{"formula": "Cu6Zn3Sn3Se4S8", "sg": "Cm", "xc": "r²SCAN", "volume [Å³ per atom]": 20.9}
{"formula": "NaNd₃GeS₇", "sg": "#173", "case": "for T = 600 K", "xc": "r²SCAN", "a-axis lattice thermal conductivity [W/(m·K)]": 1.1, "phonon thermal conductivity along b [W/(m·K)]": 1.1, "κL,c [W/(m·K)]": 1.5}
{"formula": "Cu₃Co₃Te₂O₁₂", "sg": "#148", "xc": "r²SCAN+U", "modulus of elasticity in shear [GPa]": 70, "Young's modulus E [GPa]": 183}
{"formula": "Pb₄TiO₆", "sg": "#9", "xc": "HSE06", "calculated direct gap Eg^dir [eV]": 3.37, "calculated band gap in the presence of spin-orbit coupling [eV]": 3.06, "calculated SOC-corrected minimum direct gap [eV]": 3.12}
{"formula": "CaIn₂O₄", "sg": "#227", "case": "Ni_In defect, growth conditions most conducive to defect formation", "xc": "r²SCAN with HSE06 band edges", "formation energy with the Fermi level at midgap [eV]": 0.92}
{"formula": "La3NiPt2Sn3", "sg": "P-62m", "xc": "r²SCAN", "λ at the reflectance dip [nm]": 510, "reflectance at the dip [%]": 45}
{"formula": "RbAmW2O8", "sg": "C2/c", "xc": "r²SCAN", "rubidium electric field gradient (Vzz) [×10²¹ V/m²]": 1.72, "Rb quadrupolar asymmetry parameter ηQ": 0.63, "Rb quadrupolar coupling constant CQ (absolute value) [MHz]": 5.54, "highest-frequency Rb NQR line [MHz]": 2.94, "tungsten electric field gradient (Vzz) [×10²¹ V/m²]": 29.6, "W quadrupolar asymmetry parameter ηQ": 0.67}
{"formula": "Mn₃Pd₃Au₂", "sg": "#65", "xc": "r²SCAN", "net magnetization [Bohr magnetons per atom]": 0.63}